Simulation summary

tetragonal ZnNi2In [P4/mmm] | DFT-PBEsol | cell volume V (Z = 1) 53.01 Å³ | volume per atom 13.25 Å³
PdRu [P4/mmm] | PET-OMat-S (machine-learned potential) | cell volume V 28.86 Å³ | number of formula units Z 1
hexagonal molybdenum monoboride [P-6m2] | DFT-PBEsol | cell volume V (Z = 1) 22.33 Å³ | volume per atom 11.16 Å³
rhombohedral Lu3RhO [R-3c] | DFT-PBEsol | cell volume V (hexagonal axes, 30 atoms) 548.4 Å³
monoclinic tungsten dioxydiiodide [C2/c] | r2SCAN+rVV10 | cell volume V (20 atoms) 490.4 Å³
tetragonal TiTa2W2N3 [I4/mmm] | DFT-r2SCAN | cell volume V 187.8 Å³ | number of atoms in the cell 16 | volume per atom 11.74 Å³
trigonal barium zincate [P3121] | r2SCAN+rVV10 | cell volume V 199.6 Å³ | number of formula units Z 3
tetragonal NiCu [I41/amd] | DFT-PBEsol | cell volume V (Z = 4) 86.21 Å³ | volume per atom 10.78 Å³
chalcopyrite cadmium tin arsenide | DFT-PBE | cell volume V (Z = 4) 475.9 Å³ | volume per atom 29.75 Å³
tetragonal Ti2Nb2AgCu5 [P4mm] | DFT-r2SCAN | cell volume V (10 atoms) 146.1 Å³ | volume per atom 14.61 Å³
Zr2Cu [I4/mcm] | DFT-r2SCAN | cell volume V (12 atoms) 228.0 Å³
MnPb4S2Te3 [I4mm] | PET-OMat-S (machine-learned potential) | cell volume V (Z = 2) 610.3 Å³ | volume per atom 30.52 Å³
rhombohedral RbLuS2 [R-3m] | PET-MAD-S 1.6 (machine-learned potential) | cell volume V (hexagonal axes) 311.7 Å³ | number of atoms in the cell 12 | volume per atom 25.98 Å³
Na2CuNiF6 [P21/c] | DFT-r2SCAN | cell volume V 227.0 Å³ | number of formula units Z 2
2H-tungsten ditelluride | r2SCAN+rVV10 | cell volume V (Z = 2) 154.2 Å³ | volume per atom 25.69 Å³
cubic SrPbAlNbO6 [F-43m] | DFT-HSE06 | cell volume V 474.6 Å³ | number of atoms in the cell 40
Mn2Sc2S5 [C2/m] | r2SCAN+rVV10 | cell volume V (Z = 6) 1045 Å³
tetragonal Sc4ZrZn [P4/mmm] | DFT-r2SCAN | cell volume V 135.8 Å³ | number of atoms in the cell 6
orthorhombic Ni2AlIn [Pmma] | DFT-PBEsol | cell volume V 366.6 Å³ | number of formula units Z 6
monoclinic GeSi4C [Cm] | DFT-HSE06 | cell volume V (Z = 2) 200.5 Å³
trigonal NaNiIO6 [P312] | DFT-r2SCAN | cell volume V 109.4 Å³ | number of formula units Z 1
K2Ge2Br3I3 [Cm] | PET-OMat-S (machine-learned potential) | cell volume V (20 atoms) 911.7 Å³ | volume per atom 45.58 Å³
cubic MnAl12 [Im-3] | DFT-r2SCAN | cell volume V 414.7 Å³ | number of atoms in the cell 26
NaCa2Ta3O10 [P4/mmm] | MACE-MPA-0 (machine-learned potential) | cell volume V 232.1 Å³ | number of formula units Z 1
rhombohedral Ga3BAs4 [R3m] | DFT-r2SCAN | cell volume V (hexagonal axes) 491.8 Å³ | number of formula units Z 3
alpha-titanium [P63/mmc] | PET-MAD-S 1.6 (machine-learned potential) | cell volume V (2 atoms) 34.89 Å³
rhombohedral MgAg3Ga3 [R-3] | PET-OMat-S (machine-learned potential) | cell volume V (hexagonal axes) 838.2 Å³ | number of atoms in the cell 42
tetragonal In2B2PSb3 [P-4m2] | DFT-PBEsol | cell volume V 186.8 Å³ | number of atoms in the cell 8
cubic Zr6Rh7Ga16 [Fm-3m] | DFT-r2SCAN | cell volume V 1864 Å³ | number of formula units Z 4
hexagonal aluminum antimonide [P63/mmc] | AM05 | cell volume V (Z = 2) 92.82 Å³
Sc2NS [P63/mmc] | DFT-r2SCAN | cell volume V (8 atoms) 114.8 Å³
Hf3C2Bi2 [R-3m] | DFT-r2SCAN | cell volume V (hexagonal axes) 414.3 Å³ | number of atoms in the cell 21